composition & method & Sommerfeld coefficient [mJ/(mol K²)] \\
\hline
Na0.3CoO2(H2O)1.3 (normal state in 9 T, sample aged 3 days) & experiment & 16.13 \\
CeSi2 (I41/amd, polycrystal, ThSi2 type, extrapolated from above 16 K using LaSi2 lattice curve, excluding low-temperature upturn) & experiment & 87 \\
NdOs4Sb12 (skutterudite, fit with electronic, Debye and Einstein terms) & experiment & 520 \\
UPd2Al3 (normal state, extrapolated to 0 K) & experiment & 169.8 \\
Na0.9Mo6O17 (purple bronze) & experiment & 9.99 \\
Pb & experiment & 3.13 \\
UNiGa (unchanged by magnetic field across metamagnetic transition) & experiment & 40.8 \\
URu2Si2 (body-centred tetragonal) & experiment & 65.5 \\
SrRuO3 & experiment & 33 \\
PdSc (Pm-3m, CsCl type) & experiment & 3.68 \\
YNi3.5Al1.5 (polycrystal, Haucke compound, under 2% second phase) & experiment & 13.74 \\
NbC & experiment & 2.6 \\